Calculated properties

We ran r²SCAN on CuTi2ZrN (P4/mmm, no. 123) and found that its reflectance trough wavelength is 530 nm and its reflectance at the dip minimum is 47 %.

We ran r²SCAN on GaZn2Sr4Si5 (P-6m2, no. 187) and found that its reflectance trough wavelength is 560 nm and its reflectance at the dip minimum is 33 %.

When In2Rh6N (Fm-3m, no. 225) is calculated with r²SCAN, the reflectance trough wavelength is 450 nm and the reflectance at the dip minimum is 44 %.

When CuNi2Mg3 (Cmmm, no. 65) is calculated with r²SCAN, the reflectance trough wavelength is 560 nm and the reflectance at the dip minimum is 56 %.

We ran r²SCAN on Sc2IrIn (P4/mmm) and found that its reflectance trough wavelength is 400 nm and its reflectance at the dip minimum is 41 %.

When TmZnAl (P63/mmc) is calculated with r²SCAN, the reflectance trough wavelength is 480 nm and the reflectance at the dip minimum is 32 %.

We ran r²SCAN on CuRhRuSi (F-43m, no. 216) and found that its reflectance trough wavelength is 570 nm and its reflectance at the dip minimum is 48 %.

When Ga2NiCo (Cmcm, no. 63) is calculated with r²SCAN, the reflectance trough wavelength is 600 nm and the reflectance at the dip minimum is 41 %.

When TiInSe2 (R3m, no. 160) is calculated with r²SCAN, the reflectance trough wavelength is 470 nm and the reflectance at the dip minimum is 33 %.

We ran r²SCAN on Ru6MoSc5 (Immm, no. 71) and found that its reflectance trough wavelength is 410 nm and its reflectance at the dip minimum is 51 %.

We ran r²SCAN on CrTiC (P-62m, no. 189) and found that its reflectance trough wavelength is 420 nm and its reflectance at the dip minimum is 49 %.

When La2BiSb4 (P-4m2) is calculated with r2SCAN+rVV10, the reflectance trough wavelength is 540 nm and the reflectance at the dip minimum is 42 %.

When Ag3Ca2Ge (Fmmm, no. 69) is calculated with r²SCAN, the reflectance trough wavelength is 520 nm and the reflectance at the dip minimum is 55 %.

When Ga2Rh (Cmcm, no. 63) is calculated with r²SCAN, the reflectance trough wavelength is 620 nm and the reflectance at the dip minimum is 45 %.

When Pt6LaCa8 (R-3, no. 148) is calculated with r²SCAN, the reflectance trough wavelength is 570 nm and the reflectance at the dip minimum is 28 %.

When Ru4Ga3Ge (Pmmm) is calculated with r²SCAN, the reflectance trough wavelength is 660 nm and the reflectance at the dip minimum is 26 %.

When AlCuV4C2 (P-6m2, no. 187) is calculated with r²SCAN, the reflectance trough wavelength is 410 nm and the reflectance at the dip minimum is 43 %.

We ran r²SCAN on Pt4Hf3 (R-3, no. 148) and found that its reflectance trough wavelength is 400 nm and its reflectance at the dip minimum is 40 %.

When SrAuSn2 (Cmcm) is calculated with r²SCAN, the reflectance trough wavelength is 560 nm and the reflectance at the dip minimum is 44 %.

We ran r²SCAN on ZnNiTb (P-62m, no. 189) and found that its reflectance trough wavelength is 540 nm and its reflectance at the dip minimum is 53 %.

We ran r²SCAN on Sn2Ni3As2 (R-3m, no. 166) and found that its reflectance trough wavelength is 420 nm and its reflectance at the dip minimum is 51 %.

We ran r²SCAN on BaCu3 (P63/mmc) and found that its reflectance trough wavelength is 390 nm and its reflectance at the dip minimum is 46 %.

When ZnCuSrBa (R3m, no. 160) is calculated with r2SCAN+rVV10, the reflectance trough wavelength is 720 nm and the reflectance at the dip minimum is 68 %.

We ran r²SCAN on ScCu3Ba4O9 (Pm-3n, no. 223) and found that its reflectance trough wavelength is 730 nm and its reflectance at the dip minimum is 7 %.